Calculated properties

Sn3GaCu4Ca2 [P-4m2] / DFT (r2SCAN) / orbital-resolved DOS at EF for Ca 3d (eV⁻¹ per Ca atom) 0.33 / orbital-resolved DOS at EF for Cu 3d (eV⁻¹ per Cu atom) 0.12 / orbital-resolved DOS at EF for Ga 4s (eV⁻¹ per Ga atom) 0.092 / orbital-resolved DOS at EF for Ga 4p (eV⁻¹ per Ga atom) 0.41 / orbital-resolved DOS at EF for Sn 5s (eV⁻¹ per Sn atom) 0.042 / orbital-resolved DOS at EF for Sn 5p (eV⁻¹ per Sn atom) 0.52
Zn3AuCu4 [Pmma] / DFT (r2SCAN) / orbital-resolved DOS at EF for Cu 3d (eV⁻¹ per Cu atom) 0.081 / orbital-resolved DOS at EF for Au 5d (eV⁻¹ per Au atom) 0.071 / orbital-resolved DOS at EF for Zn 3d (eV⁻¹ per Zn atom) 0.007
La4Sn2Bi [I-42d] / DFT (r2SCAN) / orbital-resolved DOS at EF for La 5d (eV⁻¹ per La atom) 1.18 / orbital-resolved DOS at EF for La 4f (eV⁻¹ per La atom) 0.084 / orbital-resolved DOS at EF for Sn 5s (eV⁻¹ per Sn atom) 0.008 / orbital-resolved DOS at EF for Sn 5p (eV⁻¹ per Sn atom) 0.12 / orbital-resolved DOS at EF for Bi 6s (eV⁻¹ per Bi atom) 0.009 / orbital-resolved DOS at EF for Bi 6p (eV⁻¹ per Bi atom) 0.084
Al3Mo2Ti4 [C2/m] / DFT (r2SCAN) / orbital-resolved DOS at EF for Ti 3d (eV⁻¹ per Ti atom) 1.13 / orbital-resolved DOS at EF for Mo 4d (eV⁻¹ per Mo atom) 0.59 / orbital-resolved DOS at EF for Al 3p (eV⁻¹ per Al atom) 0.29
Ca2RuPdN [P4/mmm] / DFT (r2SCAN) / orbital-resolved DOS at EF for Ca 3d (eV⁻¹ per Ca atom) 0.23 / orbital-resolved DOS at EF for Ru 4d (eV⁻¹ per Ru atom) 0.75 / orbital-resolved DOS at EF for Pd 4d (eV⁻¹ per Pd atom) 0.19 / orbital-resolved DOS at EF for N 2p (eV⁻¹ per N atom) 0.20
ordered MgIn0.5Ga0.5 [Fm-3m] / DFT (r2SCAN) / orbital-resolved DOS at EF for In 5s (eV⁻¹ per In atom) 0.058 / orbital-resolved DOS at EF for In 5p (eV⁻¹ per In atom) 0.37 / orbital-resolved DOS at EF for Ga 4s (eV⁻¹ per Ga atom) 0.10 / orbital-resolved DOS at EF for Ga 4p (eV⁻¹ per Ga atom) 0.27
ZnAg [Cmmm] / DFT (r2SCAN) / orbital-resolved DOS at EF for Ag 4d (eV⁻¹ per Ag atom) 0.038 / orbital-resolved DOS at EF for Zn 3d (eV⁻¹ per Zn atom) 0.005
Sn6YLa [P4/mmm] / DFT (r2SCAN) / orbital-resolved DOS at EF for La 5d (eV⁻¹ per La atom) 0.54 / orbital-resolved DOS at EF for La 4f (eV⁻¹ per La atom) 0.24 / orbital-resolved DOS at EF for Y 4d (eV⁻¹ per Y atom) 0.53 / orbital-resolved DOS at EF for Sn 5s (eV⁻¹ per Sn atom) 0.10 / orbital-resolved DOS at EF for Sn 5p (eV⁻¹ per Sn atom) 0.47
TaTiTe4 [C2/m] / r²SCAN+rVV10 / orbital-resolved DOS at EF for Ti 3d (eV⁻¹ per Ti atom) 1.25 / orbital-resolved DOS at EF for Ta 5d (eV⁻¹ per Ta atom) 1.09 / orbital-resolved DOS at EF for Te 5s (eV⁻¹ per Te atom) 0.009 / orbital-resolved DOS at EF for Te 5p (eV⁻¹ per Te atom) 0.18
Zn4CaGe2 [P2/m] / DFT (r2SCAN) / orbital-resolved DOS at EF for Ca 3d (eV⁻¹ per Ca atom) 0.20 / orbital-resolved DOS at EF for Zn 3d (eV⁻¹ per Zn atom) 0.007 / orbital-resolved DOS at EF for Ge 4s (eV⁻¹ per Ge atom) 0.042 / orbital-resolved DOS at EF for Ge 4p (eV⁻¹ per Ge atom) 0.25
NiAsSe [Pca21] / DFT (r2SCAN) / orbital-resolved DOS at EF for Ni 3d (eV⁻¹ per Ni atom) 0.77 / orbital-resolved DOS at EF for As 4s (eV⁻¹ per As atom) 0.087 / orbital-resolved DOS at EF for As 4p (eV⁻¹ per As atom) 0.32 / orbital-resolved DOS at EF for Se 4p (eV⁻¹ per Se atom) 0.36
PbAgNd [P63mc] / DFT (r2SCAN) / orbital-resolved DOS at EF for Nd 5d (eV⁻¹ per Nd atom) 0.27 / orbital-resolved DOS at EF for Ag 4d (eV⁻¹ per Ag atom) 0.021 / orbital-resolved DOS at EF for Pb 6s (eV⁻¹ per Pb atom) 0.002 / orbital-resolved DOS at EF for Pb 6p (eV⁻¹ per Pb atom) 0.074
La2Y3Au2 [C2/m] / DFT (r2SCAN) / orbital-resolved DOS at EF for La 5d (eV⁻¹ per La atom) 1.01 / orbital-resolved DOS at EF for La 4f (eV⁻¹ per La atom) 0.13 / orbital-resolved DOS at EF for Y 4d (eV⁻¹ per Y atom) 0.93 / orbital-resolved DOS at EF for Au 5d (eV⁻¹ per Au atom) 0.069
Pd3Ba2P [Pmm2] / DFT (r2SCAN) / orbital-resolved DOS at EF for Ba 5d (eV⁻¹ per Ba atom) 0.24 / orbital-resolved DOS at EF for Pd 4d (eV⁻¹ per Pd atom) 0.34 / orbital-resolved DOS at EF for P 3p (eV⁻¹ per P atom) 0.78
Fe3V13 [Amm2] / DFT (r2SCAN) / orbital-resolved DOS at EF for V 3d (eV⁻¹ per V atom) 0.89 / orbital-resolved DOS at EF for Fe 3d (eV⁻¹ per Fe atom) 0.44
PtPd2RhBa8 [Cmmm] / DFT (r2SCAN) / orbital-resolved DOS at EF for Ba 5d (eV⁻¹ per Ba atom) 0.41 / orbital-resolved DOS at EF for Rh 4d (eV⁻¹ per Rh atom) 0.098 / orbital-resolved DOS at EF for Pd 4d (eV⁻¹ per Pd atom) 0.026 / orbital-resolved DOS at EF for Pt 5d (eV⁻¹ per Pt atom) 0.032
Pd2AgAl [P4/mmm] / DFT (r2SCAN) / orbital-resolved DOS at EF for Pd 4d (eV⁻¹ per Pd atom) 0.20 / orbital-resolved DOS at EF for Ag 4d (eV⁻¹ per Ag atom) 0.047 / orbital-resolved DOS at EF for Al 3p (eV⁻¹ per Al atom) 0.36
Zn2CuV [P4/mmm] / DFT (r2SCAN) / orbital-resolved DOS at EF for V 3d (eV⁻¹ per V atom) 0.66 / orbital-resolved DOS at EF for Cu 3d (eV⁻¹ per Cu atom) 0.058 / orbital-resolved DOS at EF for Zn 3d (eV⁻¹ per Zn atom) 0.007
GaYbLiF6 [P-31c] / DFT (r2SCAN) / orbital-resolved DOS at EF for Yb 5d (eV⁻¹ per Yb atom) 0.00 / orbital-resolved DOS at EF for Yb 4f (eV⁻¹ per Yb atom) 2.99 / orbital-resolved DOS at EF for Ga 4s (eV⁻¹ per Ga atom) 0.004 / orbital-resolved DOS at EF for Ga 4p (eV⁻¹ per Ga atom) 0.001 / orbital-resolved DOS at EF for F 2p (eV⁻¹ per F atom) 0.002
In3AgSr6 [P21/m] / DFT (r2SCAN) / orbital-resolved DOS at EF for Sr 4d (eV⁻¹ per Sr atom) 0.36 / orbital-resolved DOS at EF for Ag 4d (eV⁻¹ per Ag atom) 0.024 / orbital-resolved DOS at EF for In 5s (eV⁻¹ per In atom) 0.030 / orbital-resolved DOS at EF for In 5p (eV⁻¹ per In atom) 0.25
Ca5V3O14 [P63/m] / DFT (r2SCAN) / orbital-resolved DOS at EF for Ca 3d (eV⁻¹ per Ca atom) 0.010 / orbital-resolved DOS at EF for V 3d (eV⁻¹ per V atom) 0.001 / orbital-resolved DOS at EF for O 2p (eV⁻¹ per O atom) 0.073
MnZn2CuSe4 [I-42m] / DFT (r2SCAN) / orbital-resolved DOS at EF for Cu 3d (eV⁻¹ per Cu atom) 0.68 / orbital-resolved DOS at EF for Zn 3d (eV⁻¹ per Zn atom) 0.013 / orbital-resolved DOS at EF for Mn 3d (eV⁻¹ per Mn atom) 0.27 / orbital-resolved DOS at EF for Se 4p (eV⁻¹ per Se atom) 0.42
Al4Au3Ba2Si [P-4m2] / DFT (r2SCAN) / orbital-resolved DOS at EF for Ba 5d (eV⁻¹ per Ba atom) 0.68 / orbital-resolved DOS at EF for Au 5d (eV⁻¹ per Au atom) 0.093 / orbital-resolved DOS at EF for Al 3p (eV⁻¹ per Al atom) 0.53 / orbital-resolved DOS at EF for Si 3p (eV⁻¹ per Si atom) 0.39
GaCuCa [C2/m] / DFT (r2SCAN) / orbital-resolved DOS at EF for Ca 3d (eV⁻¹ per Ca atom) 0.40 / orbital-resolved DOS at EF for Cu 3d (eV⁻¹ per Cu atom) 0.094 / orbital-resolved DOS at EF for Ga 4s (eV⁻¹ per Ga atom) 0.047 / orbital-resolved DOS at EF for Ga 4p (eV⁻¹ per Ga atom) 0.54